Computed values

Compound	Space group	Case	experimental value	Theory	Result
SnInTi$_{4}$C$_{2}$	P$\bar{6}$m2	Zn-for-In substitution, site fraction 1/4	-	DFT (r2SCAN)	lattice parameter along the a axis 3.138 Å; lattice constant c 13.88 Å; average distance from the dopant site to its 12 nearest neighbors 3.055 Å; relative change in volume per atom -1.014 %
RhB	I4/mmm	-	-	DFT (r2SCAN)	lattice parameter along the a axis 3.992 Å; lattice constant c 5.961 Å; volumetric mass density 7.950 g/cc; average distance from each atom to its closest neighbor 1.904 Å; mean bond length at the Rh site for 4-fold coordination 2.094 Å
Fr$_{2}$AsCl$_{5}$	I4mm	under biaxial strain of +1.5% in the (001) plane	-	DFT (r2SCAN)	lattice parameter along the a axis 7.977 Å; lattice constant c 9.426 Å; volumetric mass density 3.866 g/cc; average distance from each atom to its closest neighbor 2.729 Å; distance from chlorine to the closest atom in its first coordination shell 2.209 Å; first-shell Cl bond distance (max.) 2.509 Å
Sc2AgZn	Pmma	-	-	DFT (r2SCAN)	lattice parameter along the a axis 4.783 Å; unit cell dimension b 3.358 Å; lattice constant c 9.590 Å; volumetric mass density 5.674 g/cc; average distance from each atom to its closest neighbor 2.889 Å; distance from zinc to the closest atom in its first coordination shell 2.858 Å
4H-ZnS	P6$_{3}$mc	-	a = 3.814, c = 12.46 Å (4H); ZnS (phase not stated): density = 4.1 g/cm³ (Ag-activated, small amount)	hybrid DFT (HSE06)	lattice parameter along the a axis 3.834 Å; lattice constant c 12.54 Å; volumetric mass density 4.053 g/cc; average distance from each atom to its closest neighbor 2.349 Å; distance from sulfur to the closest atom in its first coordination shell 2.348 Å; first-shell S bond distance (max.) 2.353 Å
Ti3Co4Al	P4/mmm	-	-	DFT (r2SCAN)	lattice parameter along the a axis 4.177 Å; lattice constant c 5.897 Å
C15 Fe$_{2}$Gd	Fd$\bar{3}$m	-	a = 7.4 Å (C15 Laves (MgCu2 type))	HSEsol	lattice parameter along the a axis 7.398 Å
Au$_{4}$NbMg$_{3}$	P4/mmm	under biaxial strain of +1% in the (001) plane	-	DFT (r2SCAN)	lattice parameter along the a axis 3.140 Å; lattice constant c 14.20 Å; volumetric mass density 11.31 g/cc; average distance from each atom to its closest neighbor 2.833 Å; distance from gold to the closest atom in its first coordination shell 2.821 Å; first-shell Au bond distance (max.) 3.140 Å
Pd$_{14}$VMg	P4/mmm	-	-	DFT (r2SCAN)	lattice parameter along the a axis 5.507 Å; lattice constant c 7.837 Å
K2Li2SeTe	P4mm	-	-	DFT (PBEsol)	lattice parameter along the a axis 4.615 Å; lattice constant c 7.445 Å; volumetric mass density 3.128 g/cc; average distance from each atom to its closest neighbor 2.922 Å
GeSi$_{2}$	Amm2	-	-	DFT (r2SCAN)	lattice parameter along the a axis 12.84 Å; unit cell dimension b 3.886 Å; lattice constant c 10.85 Å
Cd6S5Te	C2	-	-	DFT (r2SCAN)	lattice parameter along the a axis 13.38 Å; unit cell dimension b 5.986 Å; lattice constant c 8.469 Å; volumetric mass density 4.965 g/cc; average distance from each atom to its closest neighbor 2.568 Å; β angle of the conventional unit cell 108.4 °